Simulation summary

[TM] Ti2GaO in No. 160 (remark: doubtful: the cell isn't fully relaxed): calculated band gap = 0.00 eV